Computed values

crystal, symmetry, case, functional, spread of the adsorption energy of O over BEEF-vdW's ensemble [eV]
tetragonal AgTc2Zr3, #123, (0 0 1)-oriented surface, the study of adsorption in BEEF-vdW (on RPBE's structures), 0.32